K(110) on Mo2C(111) by r2SCAN+rVV10 → interfacial cleavage energy 1.07 J m-2, work of adhesion (lesser of the work of separation and twice the metal surface energy) 0.26 J m-2, wetting angle 0 degrees, interface distance d_int 1.93 angstrom
trigonal SrZn2As2(10-11) on cubic NaBr(100) by r2SCAN+rVV10 → work of separation (WoS) 0.467 J m-2, minimum atom–atom distance between film and substrate 3.02 angstrom, dipole-induced potential shift at the interface 0.472 eV
Ru(0001) on ThO2(111) (fluorite structure) by r2SCAN+rVV10 (remark: this method failed a lab check: a work of adhesion's change between two substrates) → interfacial cleavage energy 1.30 J m-2, work of adhesion (lesser of the work of separation and twice the metal surface energy) 1.30 J m-2, wetting angle 127 degrees
cubic FeCo(110) on cubic Lu2O3(110) by r2SCAN+rVV10 (remark: this method failed a lab check: work of separation) → work of separation (WoS) 1.40 J m-2